formula, space group, system, functional, average electron effective mass [m0]
Al3Ga5Se7S, P3m1, at 1 GPa, HSE06+D3, 0.55